Computed values

PdLa2Si (space group Amm2, #38) | r2SCAN | cell volume V: 210.4 Å³ | number of atoms in the cell: 8